Calculated properties

MnP-type nickel monosilicide (Pnma); SevenNet-l3i5 (machine-learned potential); cell volume (Z = 4) 97.53 Å³
CaMgAg3AuIn2 (Cm); PET-OMat-S (machine-learned potential) (remark: doubtful); cell volume V 330.2 Å³; number of atoms in the cell 16; volume per atom 20.64 Å³
ZrVMoSi6 (P2); PET-MAD-S 1.6 (machine-learned potential); volume of the conventional unit cell 126.0 Å³; number of atoms in the cell 9
AlHf4N4 (I4/m); LDA; unit-cell volume 211.5 Å³; number of atoms in the cell 18; volume per atom 11.75 Å³
thorium titanate (C2/c); r²SCAN; unit cell volume (36 atoms) 437.9 Å³; volume per atom 12.16 Å³
scandium aluminate (R3c); LDA; cell volume (hexagonal axes) 283.0 Å³; number of formula units Z 6
LiZn3AlO8H8Br4Cl2 (P1); r2SCAN+rVV10; cell volume (27 atoms) 367.5 Å³
Re2N (P63/mmc); GGA-PBE; cell volume (Z = 2) 69.59 Å³; volume per atom 11.60 Å³
scandium(III) selenide (Pnma); r²SCAN; cell volume 424.9 Å³; number of formula units Z 4; volume per atom 21.25 Å³
PbCdSn2Se4 (Pmmm); AM05; cell volume V 208.1 Å³; number of formula units Z 1; volume per atom 26.02 Å³
InGaNAs (R3m); PET-MAD-S 1.6 (machine-learned potential); unit cell volume (hexagonal axes) 227.5 Å³; number of formula units Z 3
LaCoGeN (P4/nmm); GGA-PBEsol; unit cell volume 124.0 Å³; number of formula units Z 2; volume per atom 15.50 Å³